When a-Si$_{0.61}$Y$_{0.39}$O$_{1.16}$N$_{0.43}$ is calculated with r2SCAN+rVV10 (remark: a learned potential made the glass), the harmonic heat capacity (500 K) is 0.699 J/(g K) and the harmonic heat capacity (600 K) is 0.736 J/(g K).

We ran r2SCAN meta-GGA on BeB2C2 (Pmc21) and found that its bulk modulus is 185 GPa.

When ZrSe2 (P-3m1) is measured, the band gap is 1.1 eV (1T). When 1T-ZrSe2 (P-3m1) (on the r2SCAN+rVV10 structure) is calculated with CAM-B3LYP, the theoretical band gap is 3.47 eV.

When C$_{14}$H$_{10}$N$_{2}$O$_{2}$ (P-1) is calculated with r2SCAN+rVV10, the electrons per atom (filled shells, N 2p) is 3.5 and the band centre from the valence band top (filled shells, N 2p) is -3.03 eV.

We ran r2SCAN+U and HSE06 on Ba2Nd2Fe4O11 (Cmmm) and found that its highest polar longitudinal frequency is 736 cm-1.

We ran r2SCAN+rVV10 on Fm-3m YH2(111) on P63/mmc InGaO3(0001) and found that its shortest distance across is 2.14 Å and its interface dipole is -1.46 eV.

When the (10-10) surface of Hf3SbAs2 (P63/mmc) is calculated with r2SCAN meta-GGA, the surface energy is 0.88 J/m².

When Au$_{3}$Ni (P4/mmm) is calculated with r2SCAN meta-GGA, the permittivity at 633 nm (ε1) is -11 and the permittivity at 633 nm (ε2) is 16.

We ran r2SCAN+rVV10 on C28H28Br2N4O10Zn (P-1) and found that its quadrupole coupling size (Br) is 551 MHz and its highest NQR line (Br) is 276 MHz.

When CuGa$_{2}$Ni$_{2}$ (P4/mbm) is calculated with r2SCAN meta-GGA, the mean interband ε2 from 800 to 2500 nm is 17.

When MgO$_{4}$Te (P2/c) is calculated with r2SCAN meta-GGA, the nearest neighbours (Te–O) is 1.84 Å and the nearest neighbours (Mg–O) is 2.02 Å.

We ran r2SCAN meta-GGA on LaMgRh$_{2}$ (P4/mmm) and found that its electrons per atom (filled shells, La 5d) is 2.5, its band centre from the Fermi level (filled shells, La 5d) is -2.61 eV, its electrons per atom (filled shells, La 4f) is 0.3, its band centre from the Fermi level (filled shells, La 4f) is -1.74 eV, its electrons per atom (filled shells, Rh 4d) is 8.5 and its band centre from the Fermi level (filled shells, Rh 4d) is -1.96 eV.

We ran HSE03 on TiAg (Pmma) (+2.4% biaxial strain in the (010) plane, other dimensions held) and found that its theoretical band gap is 0.00 eV.

When AgIn2PSe2 (I-4m2) is calculated with r2SCAN+rVV10 (remark: doubtful: the gap is so narrow that the bands may be inverted), the hole mass (harmonic mean over directions) is 0.125 m_e.

When LaO$_{12}$Pd$_{7}$ (Im-3) is calculated with r2SCAN meta-GGA, the magnetisation is 0.053 T and the spin polarisation at Fermi level is 46 %.

When a complex of W substituting for Hf and a H interstitial defect (W$_{\mathrm{Hf}}$–H$_{\mathrm{i}}$) in HfO$_{4}$Zr (Pc) (ordered alloy) is calculated with HSE06 hybrid DFT (remark: some electrons of W_Hf–H_i(-5) may be the host's own; W_Hf–H_i(-5) may not be converged; the host may rearrange around W_Hf–H_i(-5)), the metastable transition level above valence band (-4/-5) is 5.07 eV and the metastable transition level below conduction band (-4/-5) is 0.51 eV.